DFT results

hexagonal LiRaP in P63/mmc, #194
functional: r2SCAN, with polar phonons by Feynman's polaron
effective mass of the large electron polaron: 0.258 m_e

tetragonal Hg2GeSe4 in I-4, #82
functional: r2SCAN+rVV10, with polar phonons by Feynman's polaron
effective mass of the large electron polaron: 0.097 m_e

Mg2Zn3Se5 in I-4m2
functional: r2SCAN, with polar phonons by Feynman's polaron
effective mass of the large electron polaron: 0.178 m_e
hole large-polaron effective mass: 1.164 m_e